Holes in the valence band of lithium triniobate (Cmcm) was studied in HSE06+SOC (remark: The holes are so heavy that they may hop rather than move in bands, which the calculation assumes), where its thermopower at 900 K for a doping level of 1e+18 cm⁻³ equals 819 μV K⁻¹, its thermopower at 900 K for a doping level of 1e+19 cm⁻³ equals 620 μV K⁻¹, its thermopower at 900 K for a doping level of 1e+20 cm⁻³ equals 422 μV K⁻¹ and its thermopower at 900 K for a doping level of 1e+21 cm⁻³ equals 223 μV K⁻¹.

Co_i diffusion in bulk 2H-tungsten(IV) sulfide (P63/mmc) (neutral charge state, unpaired electrons: 1) was studied in HSE06, where its migration energy in the (0 0 1) plane equals 0.91 eV.